When BaZrI6O18 in P-1, #2 is calculated with r²SCAN, the electron density of states mass is 2.9 m_e, the effective density of conduction states at 300 K is 1.2e+20 per cm³, the distance to the next conduction band is 0.01 eV, the hole mass is 15 m_e, the hole density of states mass is 9.8 m_e and the effective density of valence states at 300 K is 7.7e+20 per cm³.
We ran r²SCAN on novgorodovaite (Ca2(C2O4)Cl2·2H2O) and found that its electron density of states mass is 5.7 m_e, its effective density of conduction states at 300 K is 3.4e+20 per cm³, its distance to the next conduction band is 2.34 eV, its hole mass is 5.6 m_e, its hole density of states mass is 13 m_e and its effective density of valence states at 300 K is 1.2e+21 per cm³.
We ran r²SCAN on pliniusite (V3Ca5O12F) and found that its electron density of states mass is 14 m_e, its effective density of conduction states at 300 K is 1.4e+21 per cm³, its distance to the next conduction band is 0.00 eV, its hole mass is 13 m_e, its hole density of states mass is 15 m_e and its effective density of valence states at 300 K is 1.5e+21 per cm³.
When InRb3OS2 in C2/m, #12 is calculated with r²SCAN+rVV10, the electron density of states mass is 0.37 m_e, the effective density of conduction states at 300 K is 5.6e+18 per cm³, the distance to the next conduction band is 1.86 eV, the hole mass is 5.3 m_e, the hole density of states mass is 5.3 m_e and the effective density of valence states at 300 K is 3.1e+20 per cm³.